Calculated properties

## K2NaLiTeSe (space group I212121)
r²SCAN results
average bond length from Se to its 4 closest atoms: 2.807 Å